According to r2SCAN meta-GGA, ZnAg2Tc in P-31m, trigonal has a ρ of 10.08 g/cm³, an energy relative to competing phases of 39 meV per atom, a cohesive energy (E_coh) of 3.38 eV atom⁻¹ and a density of states at the Fermi energy of 0.36 per eV per atom.

At the SevenNet-0 (machine-learned potential) level, Al2GaIn2N5 in R3m, rhombohedral shows a softest optical mode frequency at q = 0 (negative if unstable) of 65.40 1/cm.

According to r2SCAN meta-GGA, ordered Mg0.5Zn1.5Pt in P6/mmm, hexagonal has a mean atomic volume of 16.6 A^3/atom.

At the r2SCAN meta-GGA level, Au3Pd4Ta in C2/m, monoclinic shows an interband ε_2 averaged over 800–2500 nm of 40.